Computed values

Calculations on trigonal Nb<sub>3</sub>TiC<sub>2</sub>As<sub>2</sub> [P3m1, no. 156] with r²SCAN yield a cohesive energy of 6.46 eV/atom, a states at Fermi level of 0.26 per eV per atom, an unenhanced Sommerfeld coefficient of 4.88 mJ/(mol K²) and a density of 7.38 g/cm³.

With PBEsol+DMFT, we obtain for orthorhombic V<sub>3</sub>Mn<sub>6</sub>Al<sub>2</sub>Ga intermetallic [Immm, no. 71] an electronic heat capacity coefficient γ of 113.86 mJ/(mol K²).

With r²SCAN, we obtain for tetragonal Y<sub>2</sub>Pd<sub>3</sub>PtAl<sub>4</sub> intermetallic [P-4m2, no. 115] an energy above hull of 60 meV/atom, a cohesive energy of 5.02 eV/atom, a states at Fermi level of 0.66 per eV per atom, an unenhanced Sommerfeld coefficient of 15.5 mJ/(mol K²), a density of 7.24 g/cm³ and a formation energy with spin-orbit coupling of -0.959 eV/atom.

With PBEsol+DMFT, we obtain for hexagonal gadolinium nickel tin germanide Gd<sub>2</sub>Ni<sub>2</sub>SnGe [P-6m2, no. 187] (SL with (m, n) = (1, 1)) an electronic heat capacity coefficient γ of 10.878 mJ/(mol K²).